Computed values

Crystal, Functional, Interface energy [J/m²]
O-terminated diamond(111) covered by PdGa, r2SCAN meta-GGA, -2.84
ScP on Ge(111), r2SCAN meta-GGA, 0.26
GaN(0001) covered by VSb2, r2SCAN meta-GGA, 1.40
CdTe(001) covered by ScGa, r2SCAN meta-GGA, -0.18
GaN(10-10) covered by Pd3Pb, r2SCAN meta-GGA, 1.81
AlAs(001) covered by CaAg, r2SCAN meta-GGA, -0.73
Ca5Si3 on SiGe(110), r2SCAN meta-GGA, 0.166
Ti5Sn3 on Si(111), r2SCAN meta-GGA, -0.02
6H-SiC(000-1) covered by TiB2, r2SCAN meta-GGA, 1.42
GaP(001) covered by Sb, r2SCAN meta-GGA, 0.76
GaAs(001) covered by Au3In, r2SCAN meta-GGA, 0.48
HfGa3 on Cd2SeTe(110), r2SCAN meta-GGA, 0.85
c-BN(110) covered by Pt2Si, r2SCAN meta-GGA, 3.75
4H-SiC(000-1) covered by Ag3Sn, r2SCAN meta-GGA, 1.64
AlN(0001) covered by TiSb, r2SCAN meta-GGA, 1.77
ZnTe(110) covered by Ho, r2SCAN meta-GGA, -2.28
β-Ga2O3(001) covered by Zr2Ag, r2SCAN meta-GGA, -4.52
ZnSe(001) covered by ZrAl3, r2SCAN meta-GGA, 0.57
InGaAs2(110) covered by TiSi, r2SCAN meta-GGA, 0.70
O-terminated diamond(110) covered by VSi2, r2SCAN meta-GGA, -2.12
"Si(110) covered by GdSi, with segregated Ti", r2SCAN meta-GGA, 0.61
GaSb(001) covered by α-FeSi2, r2SCAN meta-GGA, 1.75
"Si(001) covered by Zr3Si2, with segregated O", r2SCAN meta-GGA, -0.27
"Si(001) covered by Hf2Si, with segregated La", r2SCAN meta-GGA, 0.77
Gd on Si(110), r2SCAN meta-GGA, -2.38
In2AsP(001) covered by AuAl2, r2SCAN meta-GGA, 0.703
4H-SiC(0001) covered by ScRe2, r2SCAN meta-GGA, 0.70
Ga2AsSb(110) covered by Er3Si5, r2SCAN meta-GGA, 0.11
Si(111) covered by V2Ga5, r2SCAN meta-GGA, 1.21
Ga2AsSb(001) covered by NbGe2, r2SCAN meta-GGA, 1.06
α-Ga2O3(11-20) covered by NbRh, r2SCAN meta-GGA, -1.67
Hf on Cd2SeTe(001), r2SCAN meta-GGA, -0.31